Computed values

Calculations on V7Fe (I4/mmm, tetragonal) with DFT-r2SCAN yield an incompressibility of 157 GPa.
With r2SCAN+rVV10, we obtain for C16H4N2S2F6 (P-1, triclinic) an incompressibility of 16 GPa.
With DFT-r2SCAN, we obtain for LaRuPO (P4/nmm, tetragonal) an incompressibility of 114 GPa.
Calculations on CaPd8Al4 (I4/mmm) with DFT-r2SCAN yield an incompressibility of 143 GPa.